r2SCAN+rVV10 gives amorphous Si0.9B0.1O0.466N0.99 (remark: a learned potential made the glass) a S_vib(300 K) of 1.27 k_B per atom and an E_ZPE of 112 meV atom⁻¹.
r2SCAN+rVV10 predicts that amorphous Si0.75Y0.25O0.938N0.625 (remark: a learned potential made the glass) has a S_vib(300 K) of 1.71 k_B per atom and an E_ZPE of 97.1 meV atom⁻¹.
r2SCAN+rVV10 gives amorphous (ZrO2)0.85(HfO2)0.15 (remark: a learned potential made the glass) a S_vib(300 K) of 2.26 k_B per atom and an E_ZPE of 68.2 meV atom⁻¹.
r²SCAN gives amorphous Fe67Y18B15 (remark: a learned potential made the glass) a S_vib(300 K) of 3.50 k_B per atom and an E_ZPE of 41.9 meV atom⁻¹.
r2SCAN+rVV10 gives amorphous (HfO2)0.533(TiO2)0.244(La2O3)0.111(BaO)0.111 (remark: a learned potential made the glass) a S_vib(300 K) of 2.63 k_B per atom and an E_ZPE of 64.0 meV atom⁻¹.
r2SCAN+rVV10 predicts that amorphous Si32C63H5 (at.%, 2.462 g/cc) (remark: a learned potential made the glass) has a S_vib(300 K) of 1.145 k_B per atom and an E_ZPE of 128 meV atom⁻¹.
r2SCAN+rVV10 predicts that amorphous (SiO2)0.851(B2O3)0.08(Al2O3)0.069 (remark: a learned potential made the glass) has a S_vib(300 K) of 1.65 k_B per atom and an E_ZPE of 107 meV atom⁻¹.
r²SCAN predicts that amorphous Co50Fe21Ti17Nb12 (remark: a learned potential made the glass; some cells are partly ordered) has a S_vib(300 K) of 3.72 k_B per atom and an E_ZPE of 34.4 meV atom⁻¹.
r2SCAN+rVV10 gives amorphous Si64La22Mg8K6 oxide (remark: a learned potential made the glass) a S_vib(300 K) of 2.09 k_B per atom and an E_ZPE of 89.2 meV atom⁻¹.
r2SCAN+rVV10 predicts that amorphous Sb56Se44 (remark: a learned potential made the glass) has a S_vib(300 K) of 5.54 k_B per atom and an E_ZPE of 20.5 meV atom⁻¹.
r2SCAN+rVV10 gives amorphous (Al2O3)0.513(Li2O)0.168(SrO)0.319 (remark: a learned potential made the glass) a S_vib(300 K) of 1.98 k_B per atom and an E_ZPE of 81.4 meV atom⁻¹.
r2SCAN+rVV10 gives amorphous Si14As9Te71S6 (remark: a learned potential made the glass) a S_vib(300 K) of 5.44 k_B per atom and an E_ZPE of 25.3 meV atom⁻¹.
r2SCAN+rVV10 predicts that amorphous Si60B40 oxynitride with 50% N (remark: a learned potential made the glass) has a S_vib(300 K) of 1.32 k_B per atom and an E_ZPE of 119 meV atom⁻¹.
r2SCAN+rVV10 predicts that amorphous (HfO2)0.53(WO3)0.28(GeO2)0.12(TiO2)0.07 (remark: a learned potential made the glass; the cells have voids) has a S_vib(300 K) of 2.44 k_B per atom and an E_ZPE of 72.3 meV atom⁻¹.
r2SCAN+rVV10 gives amorphous (Al2O3)0.64(La2O3)0.18(Y2O3)0.18 (remark: a learned potential made the glass) a S_vib(300 K) of 2.07 k_B per atom and an E_ZPE of 78.0 meV atom⁻¹.
r2SCAN+rVV10 gives amorphous In19Ge13Sb19Se49 (remark: a learned potential made the glass) a S_vib(300 K) of 5.23 k_B per atom and an E_ZPE of 22.8 meV atom⁻¹.
r2SCAN+rVV10 gives amorphous (ZrO2)0.86(HfO2)0.104(Al2O3)0.036 (remark: a learned potential made the glass) a S_vib(300 K) of 2.24 k_B per atom and an E_ZPE of 69.5 meV atom⁻¹.
r2SCAN+rVV10 predicts that amorphous (Ta2O5)0.37(SiO2)0.342(ZrO2)0.288 (remark: a learned potential made the glass) has a S_vib(300 K) of 2.25 k_B per atom and an E_ZPE of 78.7 meV atom⁻¹.
r2SCAN+rVV10 gives amorphous Ge31Ga11Se48Te10 (remark: a learned potential made the glass) a S_vib(300 K) of 4.85 k_B per atom and an E_ZPE of 26.4 meV atom⁻¹.
r2SCAN+rVV10 predicts that amorphous Sb25Si20Ge13Se42 (remark: a learned potential made the glass) has a S_vib(300 K) of 4.58 k_B per atom and an E_ZPE of 32.2 meV atom⁻¹.
r2SCAN+rVV10 predicts that amorphous (In2O3)0.471(SiO2)0.294(ZnO)0.235 (remark: a learned potential made the glass) has a S_vib(300 K) of 2.49 k_B per atom and an E_ZPE of 69.9 meV atom⁻¹.
r2SCAN+rVV10 gives amorphous Si59Al41 oxynitride with 47% N (remark: a learned potential made the glass) a S_vib(300 K) of 1.42 k_B per atom and an E_ZPE of 103 meV atom⁻¹.
r²SCAN predicts that amorphous Fe66W15B10C9 (remark: a learned potential made the glass) has a S_vib(300 K) of 3.22 k_B per atom and an E_ZPE of 46.1 meV atom⁻¹.
r2SCAN+rVV10 predicts that amorphous In9As34Se57 (remark: a learned potential made the glass) has a S_vib(300 K) of 5.04 k_B per atom and an E_ZPE of 25.5 meV atom⁻¹.
r2SCAN+rVV10 predicts that amorphous (ZnO)0.324(SnO2)0.313(ZrO2)0.246(Al2O3)0.117 (remark: a learned potential made the glass) has a S_vib(300 K) of 2.30 k_B per atom and an E_ZPE of 70.3 meV atom⁻¹.
r2SCAN+rVV10 gives amorphous (SiO2)0.83(P2O5)0.17 (remark: a learned potential made the glass) a S_vib(300 K) of 1.72 k_B per atom and an E_ZPE of 106 meV atom⁻¹.
r2SCAN+rVV10 gives amorphous (HfO2)0.649(Sc2O3)0.155(Al2O3)0.128(La2O3)0.068 (remark: a learned potential made the glass) a S_vib(300 K) of 2.31 k_B per atom and an E_ZPE of 70.0 meV atom⁻¹.
r2SCAN+rVV10 gives amorphous La73Hf27 oxynitride with 6% N (remark: a learned potential made the glass) a S_vib(300 K) of 3.03 k_B per atom and an E_ZPE of 52.9 meV atom⁻¹.
r2SCAN+rVV10 predicts that amorphous Sb40Ge8Se52 (remark: a learned potential made the glass) has a S_vib(300 K) of 5.35 k_B per atom and an E_ZPE of 22.5 meV atom⁻¹.
r2SCAN+rVV10 gives amorphous As26Se74 (remark: a learned potential made the glass) a S_vib(300 K) of 5.18 k_B per atom and an E_ZPE of 25.3 meV atom⁻¹.
r2SCAN+rVV10 predicts that amorphous Si82N18 (at.%, 2.577 g/cc) (remark: a learned potential made the glass) has a S_vib(300 K) of 2.09 k_B per atom and an E_ZPE of 73.6 meV atom⁻¹.
r²SCAN gives amorphous Ni65Zn35 (remark: a learned potential made the glass; some cells are partly ordered) a S_vib(300 K) of 3.86 k_B per atom and an E_ZPE of 33.5 meV atom⁻¹.